Simulation summary

InSnMoO6 in P42nm
functional: r²SCAN+U and HSE06
remark: signs depend on the cell's orientation
piezoelectric tensor component e$_{15}$: 0.11 C/m2
piezoelectric tensor component e$_{31}$: -0.07 C/m2
piezoelectric tensor component e$_{33}$: -0.33 C/m2

Ga2Se2S in Cc
functional: r2SCAN meta-GGA
remark: signs depend on the cell's orientation
piezoelectric tensor component e$_{31}$: -0.09 C/m2
piezoelectric tensor component e$_{32}$: -0.17 C/m2
piezoelectric tensor component e$_{33}$: 0.22 C/m2
piezoelectric tensor component e$_{35}$: -0.08 C/m2

Ti2Pd2GaSb in I-42d
functional: r2SCAN meta-GGA
remark: signs depend on the cell's orientation
piezoelectric tensor component e$_{14}$: 0.03 C/m2
piezoelectric tensor component e$_{36}$: 0.11 C/m2

WMoSeS3 in P3m1
functional: r²SCAN+rVV10 and r²SCAN
remark: signs depend on the cell's orientation
piezoelectric tensor component e$_{15}$: 0.00 C/m2
piezoelectric tensor component e$_{22}$: 0.00 C/m2
piezoelectric tensor component e$_{31}$: 0.00 C/m2
piezoelectric tensor component e$_{33}$: 0.00 C/m2

Mg$_4$N$_{12}$P$_6$Se in I-43m
functional: r2SCAN meta-GGA
remark: signs depend on the cell's orientation
piezoelectric tensor component e$_{14}$: 0.31 C/m2